## GeBi2Te4 on BiTeI
r2SCAN+rVV10 results
remark: unreliable, as it has next to no gap
binding energy: 12.05 meV/Å²
spacing: 3.645 Å

## bilayer with MoSTe on top of PtTeS
r2SCAN+rVV10 results
remark: unreliable, as it has next to no gap
binding energy: 18.9 meV/Å²
spacing: 3.51 Å

## bilayer with WSeS on top of ZrSeS
r2SCAN+rVV10 results
binding energy: 15.48 meV/Å²
spacing: 3.325 Å
interface dipole: -0.039 eV

## bilayer with SnSe2 on top of SnS2
r2SCAN+rVV10 results
binding energy: 12.20 meV/Å²
spacing: 3.472 Å
interface dipole: 0.00 eV